{"formula": "Ti4WMo3C4", "sg": "R3m", "xc": "HSE06", "volume of the unit cell (hexagonal axes) [Å³]": 447.3, "number of atoms in the cell": 36, "volume per atom [Å³]": 12.43}
{"formula": "intermetallic SrAu2Ga", "sg": "R-3m", "xc": "HSE06", "volume of the unit cell (hexagonal axes, 12 atoms) [Å³]": 289.5}
{"formula": "Ru2RhNiAl4", "sg": "Pmm2", "xc": "HISS", "volume of the unit cell [Å³]": 101.3, "number of formula units Z": 1, "volume per atom [Å³]": 12.66}
{"formula": "Sb2Te3", "sg": "I41md", "xc": "LDA", "volume of the unit cell [Å³]": 662.3, "number of formula units Z": 4, "volume per atom [Å³]": 33.12}
{"formula": "colquiriite-type LiSrAlF6", "xc": "r2SCAN", "volume of the unit cell [Å³]": 228.2, "number of atoms in the cell": 18}
{"formula": "tetragonal SiS2", "sg": "I-42d", "xc": "AM05", "volume of the unit cell (12 atoms) [Å³]": 266.8}
{"formula": "indium yttrium nitride (InYN2)", "sg": "R3m", "xc": "PBEsol", "volume of the unit cell (hexagonal axes, Z = 3) [Å³]": 200.2}
{"formula": "Mo4Co2C", "sg": "Fd-3m", "xc": "r2SCAN", "volume of the unit cell (Z = 16) [Å³]": 1421}
{"formula": "calcium nickel oxide (CaNi3O6)", "sg": "Cmmm", "xc": "r2SCAN", "volume of the unit cell (20 atoms) [Å³]": 194.6}
{"formula": "Ti6Al2O", "sg": "P-3m1", "xc": "MACE-MPA-0 (machine-learned potential)", "volume of the unit cell [Å³]": 135.7, "number of formula units Z": 1}
{"formula": "CdIn2SiAsP3", "sg": "Cm", "xc": "PET-OMAD-S (machine-learned potential)", "volume of the unit cell [Å³]": 380.4, "number of formula units Z": 2}
{"formula": "Sn2PbGe3Si4", "sg": "Pm", "xc": "PBE", "volume of the unit cell [Å³]": 529.2, "number of atoms in the cell": 20, "volume per atom [Å³]": 26.46}
{"formula": "palladium copper antimonide (PdCu3Sb2)", "sg": "P4mm", "xc": "r2SCAN", "volume of the unit cell (6 atoms) [Å³]": 99.54}
{"formula": "potassium copper fluoride (KCu3F8)", "sg": "C2/m", "xc": "r2SCAN", "volume of the unit cell [Å³]": 300.0, "number of atoms in the cell": 24}
{"formula": "hcp Fe", "sg": "P63/mmc", "xc": "PBEsol", "volume of the unit cell (2 atoms) [Å³]": 19.59}
{"formula": "barium nickel oxide (BaNiO3)", "sg": "Pn-3", "xc": "HSE06", "volume of the unit cell [Å³]": 757.2, "number of formula units Z": 12}